compound	symmetry	method	result
Li5SbTe	P4/mmm	r2SCAN+rVV10	volume of the unit cell (7 atoms) 138.0 Å³
SiGe₅N₈	#82	PET-MAD-S 1.6 (machine-learned potential)	volume of the unit cell 306.0 Å³; number of formula units Z 2
K₂Na₂BeP₂	#166	r²SCAN	volume of the unit cell (hexagonal axes) 579.8 Å³; number of formula units Z 3
Ca2BiI	R-3m	optB88-vdW	volume of the unit cell (hexagonal axes, 12 atoms) 430.2 Å³
NiAuAg₃In	#187	PET-OMat-S (machine-learned potential)	volume of the unit cell (6 atoms) 104.7 Å³; volume per atom 17.44 Å³
TiSi₂O₆	#5	PET-OMAD-S+D3(BJ) (machine-learned potential)	volume of the unit cell (18 atoms) 248.9 Å³; volume per atom 13.83 Å³
RuSnSb₆	#12	r2SCAN+rVV10	volume of the unit cell 916.2 Å³; number of formula units Z 4; volume per atom 28.63 Å³
WAl₃	#69	GGA-PBEsol	volume of the unit cell 238.8 Å³; number of formula units Z 4
CsCuO₂	#63	GGA-PBEsol	volume of the unit cell (16 atoms) 343.7 Å³
Hg₃Zn₂S₅	#44	Stillinger-Weber (force field)	volume of the unit cell 457.0 Å³; number of formula units Z 2
P (phosphorus)	#10	rVV10	volume of the unit cell (4 atoms) 83.33 Å³; volume per atom 20.83 Å³
CaGeP₂O₈	#12	GGA-PBEsol	volume of the unit cell (Z = 2) 277.4 Å³